Calculated properties

[PET-OMAD-S (machine-learned potential)] SrPtMg2Si (I4mm): volume = 21.7 Å3/atom
[r²SCAN] double perovskite NaLa2IrO6: Weiss temperature = 9.5 K
[r²SCAN+rVV10] defect chalcopyrite cadmium indium telluride: stiffness matrix element C11 = 39.6 GPa, stiffness matrix element C12 = 21.4 GPa, stiffness matrix element C13 = 23.5 GPa, stiffness matrix element C33 = 41.5 GPa, stiffness matrix element C44 = 21.4 GPa, stiffness matrix element C66 = 20.7 GPa
[r²SCAN+rVV10] CuAlBr2Cl2 (C2): energy above the convex hull = 26 meV per atom, cohesive energy of the solid = 3.44 eV per atom, density = 3.46 g/cm^3
[r²SCAN] RhPd2Pt9 (P4/mmm): absolute value of the spin moment μS at the Rh site (SOC included) = 0.76 μB, absolute value of the spin moment μS at the Pd site (SOC included) = 0.06 μB
[r²SCAN+rVV10] amorphous Sn18.5Al10.9Ga6.9O63.7 (remark: a learned potential made the glass): high-frequency dielectric constant = 3.79, static dielectric constant ε0 = 13.6
[r²SCAN] antiperovskite Ni3ZnN: real permittivity ε′ at 633 nm = 1.3, imaginary part of the dielectric constant at a wavelength of 633 nm = 13
[PBEsol] Zr3PbC (Cmcm), +1.6% equibiaxial strain in (010): DOS near EF (about ±0.2 eV) = 0.523 states/eV per atom, ΔE vs. the undeformed cell = 5.841 meV per atom, ⟨σ∥⟩ (tension positive) = 3.048 GPa
[HSE06] MnScN2 (P2_1/c): magnetization M = 0.00 μB/atom
[EAM (force field)] CoAuCu (P3m1): volume = 13.6 Å3/atom
[r²SCAN+rVV10] Sr2PtGa (R3m) (remark: metallic, and in good metals electrons carry most of the heat): ratio of bulk to shear moduli (K/G) = 3.53, speed of sound (longitudinal) = 2.61 km/s, shear wave velocity = 1.18 km/s, Debye-averaged speed of sound = 1.33 km/s, Debye temperature = 123 K, minimum lattice thermal conductivity = 0.27 W/m-K
[r²SCAN+rVV10] amorphous Zr14.7Ge12.3Hf6.3O66.7 (remark: a learned potential made the glass): high-frequency dielectric constant = 3.97, static dielectric constant ε0 = 15.8
[r²SCAN] ThRu3C (Pm-3m): wavelength of the dip in R(λ) = 490 nm, reflectivity at the dip = 42 %
[r²SCAN] V2Ru5P (Pbam): unscreened Drude ħω_p = 2.53 eV, minimum unscreened ħω_p over polarizations = 2.29 eV, energy of the lowest-lying plasmon = 18.33 eV, total solar absorptance of an opaque surface = 36 %, visible transmittance T_vis at a film thickness of 10 nm = 8 %, width of the hyperbolic frequency range = 0.00 eV
[r²SCAN] MoCrGa (I4mm): occupation n_4p per Ga atom = 2.3, gallium 4p band centre (filled states only, Fermi level at zero) = -3.57 eV
[r²SCAN] Li4Y3USe8 (R-3m): absolute value of the spin moment μS at the U site (SOC included) = 2.46 μB